Calculated properties

Task: estimate the r²SCAN with HSE06 band edges result for a PdSb contact on β-Ga₂O₃(100) (remark: this method failed its lab check).
Answer: φBn 1.29 eV and φBp 2.90 eV

Q: What does r²SCAN give for Al₃Pt₄La₂ (Cmce)?
A: The CIELAB lightness is 76, the a* value is 3, the yellowness (b*) is 4 and the chroma C* is 5.

Task: estimate the r²SCAN+rVV10 result for Ca₃C₁₆IBr (R3m).
Answer: ρ 2.97 g/cm^3, ΔE vs. competing phases 34 meV atom⁻¹, cohesive energy 6.67 eV per atom and density of states at the Fermi level 0.14 per eV per atom

Task: estimate the r²SCAN result for CeLiClF₄ (C2/m).
Answer: theoretical minimum vertical gap between the valence and conduction bands 1.29 eV